Simulation summary

Compound; Symmetry; Functional; R(450 nm) [%]; R(550 nm) [%]; R(633 nm) [%]; R(650 nm) [%]
La-Pd-Au compound La5Pd5Au2; #12; r2SCAN meta-GGA; 41; 46; 49; 50
Hf2Pd9Te (hafnium palladium telluride); #123; r2SCAN meta-GGA; 58; 55; 53; 52